Simulation summary

formula & symmetry & method & Fröhlich α for holes & Frohlich parameter (electron) \\
\hline
In2Se5 & Cc & r2SCAN meta-GGA & 2.4 & 0.92 \\